optB88-vdW run on I in I4/mmm finished: unit cell volume = 82.31 Å³, number of atoms in the cell = 2, volume per atom = 41.16 Å³
DFT (r2SCAN) run on Cu3IrO5 in P2/m finished: unit cell volume = 198.0 Å³, number of formula units Z = 2, volume per atom = 11.00 Å³
DFT (LDA) run on Sc1 Si2 in P21/m finished: unit cell volume (Z = 2) = 95.42 Å³
DFT (r2SCAN) run on F4 K2 Sr1 in I-42d finished: unit cell volume (28 atoms) = 450.2 Å³
PET-OMAD-S (machine-learned potential) run on Hg1 S1 Te4 Zn4 in I-4 finished: unit cell volume = 541.0 Å³, number of formula units Z = 2, volume per atom = 27.05 Å³
DFT-PBEsol run on Ni1 Pt5 in P4/mmm finished: unit cell volume (Z = 1) = 85.71 Å³
DFT (r2SCAN) run on Au2 Hf5 Nb1 in P-4m2 finished: unit cell volume = 157.4 Å³, number of formula units Z = 1
hybrid DFT (HSE06) run on Ba4 Bi1 O1 Sb1 in I4mm finished: unit cell volume = 520.5 Å³, number of formula units Z = 2
DFT (r2SCAN) run on Ir3 Ti1 in I4/mmm finished: unit cell volume = 114.8 Å³, number of atoms in the cell = 8
DFT (LDA) run on Ga2 S1 Se1 Te2 Zn1 in P1 finished: unit cell volume (Z = 1) = 176.2 Å³
DFT-PBEsol run on C2 S1 Si1 Ti4 in P-6m2 finished: unit cell volume = 98.90 Å³, number of formula units Z = 1
DFT-PBE run on Bi1 Na1 in P4/mmm finished: unit cell volume = 58.21 Å³, number of atoms in the cell = 2, volume per atom = 29.10 Å³
DFT-PBEsol run on Al16 Cd1 Hf16 Ni31 in I-43m finished: unit cell volume (Z = 2) = 1768 Å³
DFT (r2SCAN) run on K4(O2)6Br in Im-3 finished: unit cell volume (34 atoms) = 591.9 Å³
r²SCAN+rVV10 run on Ag1 Ga4 P3 Se2 in R-3m finished: unit cell volume (hexagonal axes) = 634.5 Å³, number of atoms in the cell = 30, volume per atom = 21.15 Å³
DFT (r2SCAN) run on Ag1 Ca4 Ni1 Pt4 in Pmmm finished: unit cell volume = 207.9 Å³, number of formula units Z = 1
rVV10 run on Cl6 In2 Zr1 in P-3m1 finished: unit cell volume (Z = 1) = 246.0 Å³
DFT (r2SCAN) run on Ca2Ir4ZnSi3 in P-4m2 finished: unit cell volume = 168.7 Å³, number of formula units Z = 1
DFT (r2SCAN) run on ordered GaAs0.4Sb0.6 in Imm2 finished: unit cell volume (20 atoms) = 525.7 Å³, volume per atom = 26.28 Å³
DFT (LDA) run on Ca4TeSIBr in P2/m finished: unit cell volume = 218.2 Å³, number of atoms in the cell = 8
r²SCAN+D3 run on HoFeO3 perovskite finished: unit cell volume (Z = 4) = 219.6 Å³
r²SCAN+D4 run on fcc Ba finished: unit cell volume (4 atoms) = 262.9 Å³
DFT (r2SCAN) run on B1 Sn1 Ti3 in Pm-3m finished: unit cell volume (5 atoms) = 79.70 Å³, volume per atom = 15.94 Å³
DFT (r2SCAN) run on Sr2LaScO5 in P21/c finished: unit cell volume (72 atoms) = 1115 Å³